[DFT-PBE] cubic FeSi2 in Fm-3m: unit-cell volume (Z = 4) = 156.4 Å³, volume per atom = 13.03 Å³
[DFT-PBE] orthorhombic MnPO4 in Cmcm: unit cell volume = 268.9 Å³, number of atoms in the cell = 24
[r²SCAN+rVV10] orthorhombic C8H17Cl4N3O4Sn in Ima2: unit cell volume = 1616 Å³, number of atoms in the cell = 148
[DFT-PBEsol] Sn5Si7 in Cm: unit cell volume (24 atoms) = 611.7 Å³, volume per atom = 25.49 Å³